Task: estimate the r²SCAN result for Y4AgZnAl2 (R-3m, no. 166).
Answer: volume of the conventional unit cell (hexagonal axes, 24 atoms) 567.4 Å³

Task: estimate the HSE06 result for Ti4CoAg (P4/mmm, no. 123).
Answer: conventional cell volume 95.70 Å³ and number of atoms in the cell 6

Task: estimate the LAK result for cesium iodate (R3m, no. 160).
Answer: unit cell volume (hexagonal axes) 312.4 Å³, number of formula units Z 3 and volume per atom 20.83 Å³

Task: estimate the AM05 result for GeSb2Se4 (I-4m2, no. 119).
Answer: unit cell volume (Z = 2) 357.2 Å³ and volume per atom 25.51 Å³

Task: estimate the PET-MAD-S 1.6 (machine-learned potential) result for hafnium monosilicide (Cmcm, no. 63) (remark: doubtful: it relaxed to a cell whose proportions differ from the given one's by over 8%).
Answer: volume of the unit cell 155.2 Å³ and number of formula units Z 4

Q: What does PBE give for gallium antimonate (P3_121, no. 152)?
A: The conventional cell volume (Z = 3) is 296.2 Å³.

Task: estimate the r²SCAN result for Ga2PSb (P-4m2, no. 115).
Answer: unit cell volume (4 atoms) 97.18 Å³

Task: estimate the r2SCAN+U result for monoclinic cupric oxide.
Answer: volume of the unit cell 85.84 Å³, number of atoms in the cell 8 and volume per atom 10.73 Å³

Q: What does r2SCAN+rVV10 give for Mg2SeS (R-3m, no. 166)?
A: The volume of the unit cell (hexagonal axes, 24 atoms) is 452.9 Å³.

Q: What does r²SCAN give for Ir3B2 (Fdd2)?
A: The volume of the conventional unit cell (Z = 8) is 475.2 Å³.

Task: estimate the PBE result for Rb2PdTe2 (Immm, no. 71).
Answer: unit cell volume (Z = 2) 365.7 Å³

Task: estimate the SevenNet-l3i5 (machine-learned potential) result for Sc2GaAl3N6 (Cm, no. 8).
Answer: unit-cell volume (Z = 2) 289.9 Å³

Q: What does HSE06 give for Ag3P11 (Cm)?
A: The unit-cell volume is 578.8 Å³, the number of formula units Z is 2 and the volume per atom is 20.67 Å³.

Q: What does r²SCAN give for TiTa5C4 (C2/m, no. 12)?
A: The cell volume V is 252.8 Å³ and the number of atoms in the cell is 20.

Q: What does r²SCAN give for SiTe3 (P4_1, no. 76)?
A: The volume of the conventional unit cell (Z = 4) is 557.4 Å³.

Task: estimate the EAM (force field) result for Co3Ni2 (R-3m).
Answer: volume of the unit cell (hexagonal axes) 165.9 Å³ and number of formula units Z 3

Q: What does LDA give for W (Im-3m)?
A: The cell volume V (2 atoms) is 30.94 Å³.

Task: estimate the PBEsol result for CaAl2Te4 (I422).
Answer: unit cell volume 423.0 Å³ and number of formula units Z 2

Task: estimate the rev-vdW-DF2 result for ScBN2 (P3m1, no. 156).
Answer: cell volume V (8 atoms) 74.05 Å³

Task: estimate the r²SCAN result for La3Pd3Ge (Imm2).
Answer: volume of the unit cell (14 atoms) 347.2 Å³

Task: estimate the r²SCAN result for Rb5Cu4O9 (Immm, no. 71).
Answer: unit cell volume 717.5 Å³ and number of formula units Z 2

Task: estimate the SevenNet-l3i5 (machine-learned potential) result for potassium hexafluorogermanate (Fm-3m, no. 225).
Answer: cell volume V 587.4 Å³ and number of atoms in the cell 36

Task: estimate the PET-OMat-S (machine-learned potential) result for LiScCr2O4 (Pmmm, no. 47).
Answer: unit cell volume (Z = 1) 95.07 Å³

Q: What does r²SCAN give for Na2AuBO4 (P4_2/m, no. 84)?
A: The unit-cell volume (16 atoms) is 184.5 Å³.

Task: estimate the r²SCAN result for cubic potassium tantalate.
Answer: unit-cell volume 63.81 Å³ and number of formula units Z 1

Task: estimate the r²SCAN result for La2NiAl4Ge2 (I4/mmm, no. 139).
Answer: volume of the conventional unit cell (Z = 2) 362.1 Å³

Q: What does r2SCAN+rVV10 give for Sc2GeTe4 (C2/m, no. 12)?
A: The cell volume V (14 atoms) is 409.6 Å³.

Task: estimate the r²SCAN result for LaPdSi3 (P2/m, no. 10).
Answer: cell volume 193.7 Å³, number of atoms in the cell 10 and volume per atom 19.37 Å³

Task: estimate the r²SCAN result for InCrGeS4 (P2/m).
Answer: conventional cell volume 158.5 Å³ and number of atoms in the cell 7

Task: estimate the HSEsol result for CsSbN (C2/m, no. 12).
Answer: cell volume V 445.9 Å³ and number of formula units Z 4

Task: estimate the PBEsol result for MgTaAu6 (P4/mmm).
Answer: cell volume (8 atoms) 137.4 Å³

Task: estimate the SCAN result for FeCo3 (Cmmm).
Answer: unit cell volume (Z = 2) 87.66 Å³